First-principles data

Crystal  Symmetry  Theory  Remark  Result
O7 Ru2 Sr2  Fd$\bar{3}$m  r²SCAN  has imaginary modes; may be too low, without LO-TO splitting  maximum phonon frequency 701 cm-1
CaLaO(BO3)  Pnma  r²SCAN  -  maximum phonon frequency 1323 cm-1; highest zone-center longitudinal optical phonon frequency 1323 cm-1; ⟨ω$_{ph}$⟩ 420 cm-1; Θ$_{D}$ from the first moment of the phonon DOS 805 K; width of the widest forbidden frequency range between phonon bands 263 cm-1; vibrational energy at 0 K 78.1 meV per atom
rubidium vanadyl phosphate (RbVO(PO$_{4}$))  P2$_{1}$2$_{1}$2$_{1}$  r2SCAN+U  -  maximum phonon frequency 1165 cm-1; highest zone-center longitudinal optical phonon frequency 1164 cm-1; ⟨ω$_{ph}$⟩ 440 cm-1; Θ$_{D}$ from the first moment of the phonon DOS 844 K; width of the widest forbidden frequency range between phonon bands 283 cm-1; vibrational energy at 0 K 81.8 meV per atom
Cl3 Fe1 K1  Pnma  r2SCAN+U  -  maximum phonon frequency 311 cm-1; highest zone-center longitudinal optical phonon frequency 310 cm-1; ⟨ω$_{ph}$⟩ 149 cm-1; Θ$_{D}$ from the first moment of the phonon DOS 286 K; width of the widest forbidden frequency range between phonon bands 20 cm-1; vibrational energy at 0 K 27.7 meV per atom